DFT results

According to r²SCAN, Hf3Pd2ZnAl3 in #189 has an imaginary part of the interband dielectric function at 0.5 eV of 57, an imaginary part of the interband dielectric function at 0.75 eV of 55, an imaginary part of the interband dielectric function at 1 eV of 40, an imaginary part of the interband dielectric function at 1.25 eV of 35, an imaginary part of the interband dielectric function at 1.5 eV of 30 and an imaginary part of the interband dielectric function at 2 eV of 26.